Task: estimate the SevenNet-0+D3(BJ) (machine-learned potential) result for BeZn3Te4 (P-43m).
Answer: cell volume (8 atoms) 212.0 Å³

Task: estimate the DFT (r2SCAN) result for La₂O₆W (I4̄2m).
Answer: cell volume 299.5 Å³, number of atoms in the cell 18 and volume per atom 16.64 Å³

Task: estimate the SCAN result for La4Ga2SbP (Amm2).
Answer: cell volume 489.0 Å³ and number of formula units Z 2

Task: estimate the DFT (r2SCAN) result for AuLi₂ (Immm) (remark: doubtful).
Answer: cell volume 89.77 Å³ and number of atoms in the cell 6

Task: estimate the DFT (PBEsol) result for Ag₂Au₂CuNi₄ (C2/m).
Answer: cell volume (Z = 2) 240.4 Å³

Q: What does SCAN+rVV10 give for Ga₂Se₄Te (I4/m)?
A: The cell volume is 361.0 Å³, the number of formula units Z is 2 and the volume per atom is 25.79 Å³.

Q: What does MACE-MPA-0 (machine-learned potential) give for CuGe₂InO₆ (R3)?
A: The cell volume (hexagonal axes) is 336.5 Å³ and the number of formula units Z is 3.

Q: What does DFT (r2SCAN) give for BIn₂LaRu₂ (P4/mmm)?
A: The cell volume (6 atoms) is 112.3 Å³.

Q: What does mBEEF give for Rh₅Zn (P4/mmm)?
A: The cell volume is 80.87 Å³ and the number of formula units Z is 1.

Task: estimate the DFT (r2SCAN) result for CeCu₂LaO₂Te₂ (P4mm).
Answer: cell volume (8 atoms) 161.5 Å³

Task: estimate the DFT (r2SCAN) result for Cr₄TaW₄ (I4/mmm).
Answer: cell volume 255.8 Å³ and number of atoms in the cell 18

Task: estimate the DFT (r2SCAN) result for SnTi₆Zn (P6̄m2).
Answer: cell volume 137.2 Å³ and number of atoms in the cell 8